[HSE06 + spin-orbit coupling] orthorhombic Pb2Sb2O7 in Ima2, no. 46, CB electrons: Seebeck coefficient at 300 K (doping 1e+18 per cm³) = -492 μV/K, Seebeck coefficient at 300 K (doping 1e+19 per cm³) = -299 μV/K, Seebeck coefficient at 300 K (doping 1e+20 per cm³) = -135 μV/K, Seebeck coefficient at 300 K (doping 1e+21 per cm³) = -37 μV/K
[r2SCAN + spin-orbit coupling] antiperovskite Sr3BiN, p-type carriers (remark: The undoped crystal's own electrons and holes change the coefficient by 10 μV/K or more up to 10¹⁸ per cm³ at 600 K and up to 10¹⁹ at 900 K, and the second set's often at heavier doping and lower temperature too. Those values hang on the gap, and on giving electrons and holes the same relaxation time. r2SCAN usually makes a gap too narrow. HSE06 gives these bands a gap of 0.58 eV): Seebeck coefficient at 300 K (doping 1e+18 per cm³) = 327 μV/K, Seebeck coefficient at 300 K (doping 1e+19 per cm³) = 150 μV/K, Seebeck coefficient at 300 K (doping 1e+20 per cm³) = 49 μV/K
[r2SCAN + spin-orbit coupling] La2BiN in P4/nmm, no. 129, p-type carriers (remark: The undoped crystal's own electrons and holes change the coefficient by 10 μV/K or more up to 10²⁰ per cm³ at 300 K, up to 10²⁰ at 600 K and up to 10²¹ at 900 K, and the second set's often at heavier doping and lower temperature too. Those values, of which some even have their sign reversed, hang on the overlap, and on giving electrons and holes the same relaxation time. r2SCAN can close a real gap): Seebeck coefficient at 300 K (doping 1e+18 per cm³) = -13 μV/K, Seebeck coefficient at 300 K (doping 1e+19 per cm³) = -12 μV/K, Seebeck coefficient at 300 K (doping 1e+20 per cm³) = 6 μV/K, Seebeck coefficient at 300 K (doping 1e+21 per cm³) = 45 μV/K
[r2SCAN + spin-orbit coupling] HoSF in P4/nmm, no. 129, p-type carriers: Seebeck coefficient at 300 K (doping 1e+18 per cm³) = 495 μV/K, Seebeck coefficient at 300 K (doping 1e+19 per cm³) = 301 μV/K, Seebeck coefficient at 300 K (doping 1e+20 per cm³) = 135 μV/K, Seebeck coefficient at 300 K (doping 1e+21 per cm³) = 49 μV/K